| Crystal | Symmetry | Functional | Spin magnetisation [T] |
|---|---|---|---|
| CaGe6Mn6 | #191 | r2SCAN with spin–orbit coupling | 0.84 |
| CuNi12Sn3 | #123 | r2SCAN with spin–orbit coupling | 0.18 |
| FeV8 | #139 | r2SCAN with spin–orbit coupling | 0.20 |
| Fe2RhTi3 | #123 | r2SCAN with spin–orbit coupling | 0.12 |
| Ag2F7Pd | #15 | r2SCAN with spin–orbit coupling | 0.08 |
| Co7IrMnZr3 | #160 | r2SCAN with spin–orbit coupling | 0.89 |
| AlF6InMn | #149 | r2SCAN with spin–orbit coupling | 0.40 |
| Ni2RhSn | #12 | r2SCAN with spin–orbit coupling | 0.20 |
| AlCo6Hf5 | #71 | r2SCAN with spin–orbit coupling | 0.32 |
| BiCl6Mn | #5 | r2SCAN with spin–orbit coupling | 0.22 |
| CoMn2S4 | Fd-3m | r2SCAN with spin–orbit coupling | 0.48 |
| CoCuHfRh | #47 | r2SCAN with spin–orbit coupling | 0.18 |
| Co5NbTi6 | #71 | r2SCAN with spin–orbit coupling | 0.18 |
| CrF8GaNa2 | #65 | r2SCAN with spin–orbit coupling | 0.23 |
| AlCr4Se8 | #216 | r2SCAN with spin–orbit coupling | 0.45 |
| Fe2NiRh | I4/mmm | r2SCAN with spin–orbit coupling | 1.84 |
| LuNi5 | #191 | r2SCAN with spin–orbit coupling | 0.28 |
| MnFeNi14 | P4/mmm | r2SCAN with spin–orbit coupling | 1.10 |
| AuCo8 | #139 | r2SCAN with spin–orbit coupling | 1.66 |
| Ag3As2MgO8 | #1 | r2SCAN with spin–orbit coupling | 0.06 |
| Co3IrTi4 | #166 | r2SCAN with spin–orbit coupling | 0.37 |
| Co3Rh2 | #71 | r2SCAN with spin–orbit coupling | 1.50 |
| Co7V3 | #12 | r2SCAN with spin–orbit coupling | 0.35 |
| B2CoFe2 | #127 | r2SCAN with spin–orbit coupling | 1.67 |